We ran GGA-PBEsol on InCrFBrCl in #47 ((1,1) superlattice) and found that its aggregate compressional wave velocity V$_P$ is 4.092 km s⁻¹, its transverse wave speed c$_T$ in a polycrystalline solid is 2.143 km s⁻¹ and its θ$_D$^el is 257.9 K.
When the (211) surface of Os4AlSi3 in Im-3m is calculated with GGA-PBEsol, the E$_{surf}$ is 2.61 J/m^2.